Hf5TiZr3 (space group P-62m) by linear response in PBEsol, with spin-orbit coupling => electron-phonon coupling λ, with spin-orbit coupling 0.48